Simulation summary

Formula  Space group  System  Theory  Remark  Result
Cs2LiScCl6  R-3m  interstitial Li  r2SCAN+rVV10 with HSE06 band edges  further charges may be stable  (0/+1) charge transition level above the VBM 4.03 eV; (0/+1) charge transition level below the CBM 1.38 eV
wurtz-kesterite ZnLi₂GeSe₄  -  -  DFT (r2SCAN)  -  B_0 37 GPa
VTi₃  Fm3̄m  -  DFT (r2SCAN)  -  interband contribution to ε_2 at 0.5 eV 32; interband contribution to ε_2 at 0.75 eV 30; interband contribution to ε_2 at 1 eV 40; interband contribution to ε_2 at 1.25 eV 25; interband contribution to ε_2 at 1.5 eV 23; interband contribution to ε_2 at 2 eV 11
Ag₂SrS₂  P3̄m1  -  DFT (r2SCAN)  -  m_e* 0.20 m_e
Pnma YF3(010) on Pm-3m SrZrO3(100)  -  -  r2SCAN+rVV10 with HSE06 band edges  -  VBO (film relative to the substrate) -3.31 eV; CBO (film relative to the substrate) 2.16 eV
orthorhombic ZrCaO₃  Pnma  -  DD-r2SCANH with spin-orbit coupling  -  calculated bandgap energy 6.65 eV
YInSeS  R3m  -  hybrid DFT (HSE06)  -  calculated bandgap energy 1.42 eV
LaMnNbO6  P312  -  MS0  -  magnetic moment 0.33 μ_B/atom
RaN  C2/m  -  r2SCAN+rVV10  -  energy above the convex hull 27 meV atom⁻¹; atomization energy per atom 3.73 eV atom⁻¹; density ρ 7.57 g cm⁻³; heat of formation with spin-orbit effects included -0.502 eV atom⁻¹
MgCr3(SO4)3(SeO4)3  P1  -  r2SCAN+U  -  magnetic moment 0.24 μ_B/atom
CuPN2  I-42d  neutral Cu vacancy, Cu-rich  DFT (r2SCAN)  -  formation energy without structural relaxation -0.08 eV; net moment change 0.9 Bohr magnetons
Li₂KAs  Pmmn  -  DFT (r2SCAN)  -  K a-axis RMS displacement at 298 K 0.181 angstrom; RMS atomic displacement (K, b axis, 298 K) 0.168 angstrom; root mean square atomic displacement (K, ∥ c, 298 K) 0.152 angstrom; Li a-axis RMS displacement at 298 K 0.123 angstrom; RMS atomic displacement (Li, b axis, 298 K) 0.145 angstrom; root mean square atomic displacement (Li, ∥ c, 298 K) 0.160 angstrom
glassy In₂O₃–Ga₂O₃–ZnO (65.5 mol% In₂O₃, 16.4 mol% Ga₂O₃, 18.2 mol% ZnO)  -  -  r2SCAN+rVV10  a learned potential made the glass  ⟨Z*⟩ of Ga 2.93 e; ⟨Z*⟩ of In 3.24 e; ⟨Z*⟩ of O -2.12 e; ⟨Z*⟩ of Zn 2.17 e
AlOsMoLi  F4̄3m  -  WC  -  softest optical mode frequency at q = 0 (negative if unstable) 189.2 1/cm
rock-salt LaSb  Fm3̄m  -  BEEF-vdW  -  average DOS within approximately ±0.2 eV of the Fermi level 0.105 states/eV per atom; energy difference ΔE with respect to the P4/mmm phase -250.8 meV atom⁻¹
La₃C₂Br₃  C222₁  -  r2SCAN+rVV10  -  C_abs/V of a small sphere in water (400–700 nm) 19 μm²/μm³; C_abs/V of a small sphere in water (700–1350 nm) 6.1 μm²/μm³
KCa2Nb3O10  P21/m  -  DFT (r2SCAN)  -  hole effective mass along the a axis 1.4 m_e; hole effective mass along [010] 12 m_e
BaS₃  P4̄2₁m  T/K = 300  r2SCAN+rVV10  -  50% thermal conductivity accumulation frequency at 100 nm grain size 54 1/cm; 90% thermal conductivity accumulation frequency at 100 nm grain size 94 1/cm
GaBAs₂  R3m  -  DFT (r2SCAN)  -  atomic volume 18.1 Å^3/atom
InFe₂I₆Cl₂  P1  -  r2SCAN+U+rVV10  -  energy above the convex hull 169 meV atom⁻¹; density ρ 4.11 g cm⁻³; heat of formation with spin-orbit effects included -0.496 eV atom⁻¹
Zr3Pt4Sb4  I-42m  -  DFT-PBEsol  -  static dielectric constant ε_0 19.9
C₆H₁₄Ge₃N₂O₆  P2₁2₁2  -  r2SCAN+rVV10  -  Ge 4p PDOS per atom integrated over occupied states 1.0; Ge 4p-band center vs. VBM (occupied states) -3.96 eV; C 2p PDOS per atom integrated over occupied states 2.9; C 2p-band center vs. VBM (occupied states) -5.15 eV; O 2p PDOS per atom integrated over occupied states 5.0; O 2p-band center vs. VBM (occupied states) -2.03 eV
CaNi3Ge2  P6/mmm  -  DFT (r2SCAN)  -  principal EFG component V_zz at the Ca site 0.88 ×10²¹ V/m²; quadrupole asymmetry parameter for calcium 0.00; Ca quadrupolar coupling magnitude 0.866 MHz; highest NQR transition frequency for Ca 0.185 MHz; principal EFG component V_zz at the Ni site -2.57 ×10²¹ V/m²; quadrupole asymmetry parameter for nickel 0.01
HfSr₄O₆  R3̄c  -  DFT (r2SCAN)  -  lattice thermal conductivity along the a axis at 300 K from the Boltzmann transport equation with r2SCAN 2.53 W m⁻¹ K⁻¹; lattice thermal cond. κ_latt ∥ b (T = 300 K, r2SCAN, Boltzmann eq.) 2.53 W m⁻¹ K⁻¹; κ_L,c(300 K) from DFT (r2SCAN) + phonon BTE 3.76 W m⁻¹ K⁻¹; phonon mean free path at 50% cumulative lattice thermal conductivity at 300 K (BTE, r2SCAN) 20.2 nm; r2SCAN-BTE orientationally averaged lattice thermal conductivity at 300 K in the isotopically pure limit 2.95 W m⁻¹ K⁻¹; relative weight of four-phonon processes in the scattering of heat-conducting phonons at 300 K (r2SCAN Boltzmann transport) 8.4 %